First-principles data

crystal, symmetry, theory, result
Ba2As5P, Cm, HSE, cell volume 440.7 Å³; number of formula units Z 2
SnPt, Pnma, r²SCAN, cell volume (8 atoms) 156.6 Å³; volume per atom 19.58 Å³
scandium sulfate, R32, GGA-PBE, cell volume (hexagonal axes) 784.9 Å³; number of atoms in the cell 51
Cu5Cd2Al, I4/mmm, r2SCAN+SOC, cell volume (Z = 2) 222.1 Å³; volume per atom 13.88 Å³
GaAl5P5As, Cm, GFN1-xTB (tight binding), cell volume 518.5 Å³; number of atoms in the cell 24; volume per atom 21.60 Å³
ilmenite-type lithium niobate, -, r²SCAN, "cell volume (hexagonal axes, Z = 6) 334.1 Å³"
PtRaP, P-6m2, r²SCAN, cell volume (3 atoms) 76.50 Å³
C2GeSi, P3m1, GGA-PBEsol, cell volume 95.12 Å³; number of atoms in the cell 8
CsI2O5F, Cm, r2SCAN+rVV10, cell volume (18 atoms) 372.1 Å³
CoRu4Mo, R3, PET-OMat-S (machine-learned potential), cell volume (hexagonal axes) 243.5 Å³; number of formula units Z 3
Al4PtOs3, P4/mmm, r²SCAN, cell volume 109.1 Å³; number of formula units Z 1; volume per atom 13.64 Å³
tetragonal zinc fluoride, -, MACE-MPA-0 (machine-learned potential), cell volume (Z = 2) 73.67 Å³